First-principles data

| Compound | Space group | Functional | Result |
|---|---|---|---|
| CsCl-type TiRu | - | PET-OMAD-S (machine-learned potential) | unit cell volume 28.21 Å³; number of atoms in the cell 2; volume per atom 14.10 Å³ |
| Co8Pt3 | C2/m | PBEsol | unit cell volume 260.5 Å³; number of formula units Z 2 |
| GdAgTe2 | P-421m | r2SCAN+rVV10 | unit cell volume 238.5 Å³; number of atoms in the cell 8 |
| Mn2O3 | Ia-3 | PBEsol | unit cell volume (80 atoms) 826.2 Å³ |
| cesium yttrium gold chloride (Cs₂YAuCl₆) | Fm3̄m, #225 | SevenNet-0 (machine-learned potential) | unit cell volume 1283 Å³; number of formula units Z 4; volume per atom 32.08 Å³ |
| lithium magnesium gold germanide (LiMg₄Au₅Ge₅) | P6₃mc, #186 | r2SCAN | unit cell volume (Z = 2) 581.4 Å³ |
| sodium barium thallium nitride (NaBa₄TlN₂) | Cm, #8 | PBEsol | unit cell volume (16 atoms) 490.6 Å³ |
| double perovskite Sr₂AlSbO₆ | - | r2SCAN+rVV10 | unit cell volume 465.6 Å³; number of atoms in the cell 40 |
| aluminum gallium oxide (Al₃GaO₆) | R3, #146 | PBEsol | unit cell volume (hexagonal axes) 265.1 Å³; number of formula units Z 3 |
| zirconium aluminum germanide (Zr₅Al₂Ge₃) | R3̄m, #166 | r2SCAN+D3(BJ)-ATM | unit cell volume (hexagonal axes, 30 atoms) 635.5 Å³; volume per atom 21.18 Å³ |
| Ca₆HfSe₂S₆ | Fm3̄m, #225 | r2SCAN | unit cell volume 1500 Å³; number of formula units Z 4 |
| ordered Ga₀.₅Al₀.₅P | P4̄m2, #115 | PET-MAD-S 1.6 (machine-learned potential) | unit cell volume 163.1 Å³; number of atoms in the cell 8 |